formula	space group	method	remark	result
CuSCN	P63mc	r2SCAN+rVV10	-	total spin moment 0.00 μB per formula unit
La2NiP2	P63/mmc	r2SCAN	-	net moment per formula unit 0.00 μB
hexagonal W2Co3Rh3	P-6m2	r2SCAN	-	magnetic moment per formula unit 0.00 μB
tetragonal Ti3Al2	I4/mmm	r2SCAN	-	magnetic moment 0.00 μB/formula unit
HfFe4Si2	P42/mnm	PBE	other calculations of this phase find no net moment	total spin moment 3.40 μB per formula unit
Sc2TaCo3	P4/mmm	optPBE-vdW	another spin order may be lower	net moment per formula unit 1.56 μB
KSr2NClF	P3m1	r2SCAN	-	total spin moment 0.00 μB/formula unit
orthorhombic Sr2CaMn3O6	Fmmm	r2SCAN	-	total magnetic moment 0.00 μB per formula unit